Crystal  Space group  Theory  Remark  Mixing enthalpy with respect to F-43m HgTe and F-43m HgSe [meV per atom]
Hg4TeSe3  P-43m  revTPSS  doubtful: it includes the strain energy of another functional's geometry  6.780